Calculated properties

Formula; Symmetry; Theory; Remark; Result
NaCdP; F-43m; SOGGA; -; "unit-cell volume 251.2 Å³; number of atoms in the cell 12"
PtAu4; I4/m; DFT-r2SCAN; -; "unit cell volume 170.2 Å³; number of atoms in the cell 10; volume per atom 17.02 Å³"
zinc blende beryllium sulfide; -; DFT-PBEsol; -; volume of the conventional unit cell (8 atoms) 113.4 Å³
rock salt lead telluride; Fm-3m; r²SCAN+rVV10; -; "unit cell volume 273.5 Å³; number of formula units Z 4"
HfSiC2; P3m1; DFT-r2SCAN; -; "volume of the conventional unit cell 157.2 Å³; number of atoms in the cell 12"
HgSi2O4Cl2; R-3m; r²SCAN+rVV10; -; "unit cell volume (hexagonal axes, Z = 6) 1167 Å³; volume per atom 21.62 Å³"
K3Ag; Pm-3m; RPBE; -; "unit-cell volume (Z = 1) 213.5 Å³; volume per atom 53.37 Å³"
NaTlCaBr4; Imma; r²SCAN+rVV10; -; "cell volume 933.5 Å³; number of atoms in the cell 28"
TaMo3; Immm; DFT-HSE06; -; unit cell volume (Z = 2) 127.7 Å³
hcp tantalum; -; EAM (force field); doubtful: it relaxed to a cell whose proportions differ from the given one's by over 8%; "cell volume 35.49 Å³; number of atoms in the cell 2"
Pd5Te3; P321; r²SCAN+rVV10; -; cell volume (Z = 6) 981.1 Å³
KAgHfF6; P312; optB88-vdW; -; volume of the unit cell (Z = 1) 161.6 Å³
TaSTe; R3m; DFT (LDA); -; conventional cell volume (hexagonal axes, 9 atoms) 195.0 Å³
CdHg3STe3; R3m; DFT-PBEsol; -; "cell volume (hexagonal axes) 768.9 Å³; number of atoms in the cell 24"
Ga2HfZrP4F2; Imm2; DFT-PBEsol; -; "unit cell volume 375.9 Å³; number of atoms in the cell 20"
CTe2; P42/mnm; DFT (LDA); -; "unit-cell volume 186.3 Å³; number of atoms in the cell 6"
alpha-vanadium pentoxide; -; r²SCAN+U+rVV10; -; "conventional cell volume 172.9 Å³; number of formula units Z 2"
HfTiB4; P6/mmm; TM; -; "unit cell volume 54.48 Å³; number of atoms in the cell 6"
SrSnO2; P4mm; DFT-PBE; doubtful: it relaxed to a cell whose proportions differ from the given one's by over 8%; "unit cell volume 74.94 Å³; number of atoms in the cell 4; volume per atom 18.74 Å³"
NaLi2AgCl4; R3m; DFT-PBEsol; -; volume of the unit cell (hexagonal axes, Z = 3) 450.3 Å³
Ni3Fe8TeO18; Pc; r²SCAN+U; -; "unit cell volume (Z = 2) 616.8 Å³; volume per atom 10.28 Å³"
WZ aluminum arsenide; -; HSE06+D3; -; "conventional cell volume 88.56 Å³; number of formula units Z 2; volume per atom 22.14 Å³"
Ag2ClI; I-42d; DFT-r2SCAN; -; "conventional cell volume 492.6 Å³; number of formula units Z 4; volume per atom 30.79 Å³"
Hf3AgAu2Zn6; Immm; DFT-r2SCAN; -; "unit cell volume (24 atoms) 389.9 Å³; volume per atom 16.25 Å³"
ZrTe; P4/nmm; SevenNet-l3i5 (machine-learned potential); -; "unit-cell volume 107.5 Å³; number of atoms in the cell 4"
Zr4Te5S; C2/m; DFT-r2SCAN; -; "unit cell volume 536.3 Å³; number of formula units Z 2"
Li2Zr5S8; C2/m; DFT-r2SCAN; -; "unit cell volume 555.3 Å³; number of atoms in the cell 30"
YCo2P2; I4/mmm; DFT-HSE06; -; "cell volume V (10 atoms) 136.3 Å³; volume per atom 13.63 Å³"
HfSeTe; P-3m1; rev-vdW-DF2; -; "unit cell volume 164.7 Å³; number of formula units Z 2; volume per atom 27.46 Å³"
Mg3HgTe4; P-43m; DFT-PBEsol; -; "unit cell volume 269.4 Å³; number of formula units Z 1"
ZnAl4Sb4S; R3m; DFT-r2SCAN; -; "unit cell volume (hexagonal axes, 30 atoms) 830.1 Å³; volume per atom 27.67 Å³"
LiDySe2; R-3m; DFT-r2SCAN; -; cell volume (hexagonal axes, 12 atoms) 277.2 Å³